When Ba4Se3S5 (space group P1) is calculated with GGA-PBE, the computed minimum direct band gap is 1.185 eV.
When Pd6CoHo (space group Fm-3m) is calculated with r²SCAN, the mass density is 11.45 g cm⁻³, the energy relative to competing phases is 59 meV per atom and the total DOS at the Fermi energy is 0.52 per eV per atom.
We ran PET-OMat-S+D3(BJ) (machine-learned potential) on a freestanding sheet of MoWSe4 (space group C2/m) (1 layer) and found that its cleavage energy E_cl is 0.55 J/m^2.
We ran GGA-PBE on NiBaS2 (space group P4/nmm) and found that its mass density is 4.95 g cm⁻³, its energy relative to competing phases is 27 meV per atom, its atomisation energy per atom is 4.42 eV atom⁻¹ and its total DOS at the Fermi energy is 0.35 per eV per atom. Experimentally, it has a density of 4.93 g/cm³ (tetragonal, single crystal, from cell volume, X-ray).
We ran PBEsol with the coupling to phonons on Sn3Ba (space group P6_3/mmc) and found that its electronic heat capacity coefficient γ_el is 6.39 mJ/(mol K²).
When CuAgRhRu (space group F-43m) is calculated with GGA-PBEsol, the min. optical phonon freq. at Γ (imag. as negative) is 133.5 cm-1.
When Cr2CeB6 (space group Immm) is calculated with a learned potential, quasi-harmonic to first order, on a structure that the potential relaxed and DFT didn't, the MLIP-predicted c-axis CTE at room temperature is 2.5 10⁻⁶/K.
When LiBeSO4F (space group Cc) is calculated with HSE, the computed E_g^dir is 8.63 eV, the mass density is 2.29 g cm⁻³ and the energy relative to competing phases is 21 meV per atom.
When Ge3Si (space group P-4m2) (+1.5% biaxial strain in the (001) plane) is calculated with GGA-PBEsol, the Debye temperature derived from elastic moduli is 393.2 K.
When MoNa3Cl6 (space group P-31c) is calculated with r²SCAN+U+rVV10, the mass density is 2.57 g cm⁻³ and the energy relative to competing phases is -2 meV per atom.
We ran GGA-PBE on Mg2EuSb2 (space group P-3m1) and found that its ΔH_f is -0.75 eV atom⁻¹.
We ran r²SCAN on RbAlGeO4 (space group Pna21) and found that its volume per atom is 16.2 Å3/atom.
When PaCs3O4 (space group C2) is calculated with HSE, the computed band gap E_g is 1.95 eV.
When Al2K2As2O7 (space group P-3m1) is calculated with DD-r²SCANH with spin-orbit coupling, the computed band gap E_g is 7.45 eV.
When FeTlS2 (space group C2/m) is calculated with r²SCAN, the highest hole effective mass in any crystal direction is 8.02 m₀, the energy separation between the highest and second-highest valence bands at the VBM k-point is 0.26 eV, the closest approach in energy of the next band to the lowest conduction band in the vicinity of the CBM is 0.00 eV and the minimum splitting between the top two valence bands near the VBM is 0.06 eV.
We ran GGA-PBE on a substitutional Cd impurity at the Al site in AlKSeTe (space group Fmmm) (1 in 8) and found that its computed widest gap in the density of states around E_F is 2.063 eV and its computed gap between the highest occupied and lowest unoccupied levels is 0.000 eV.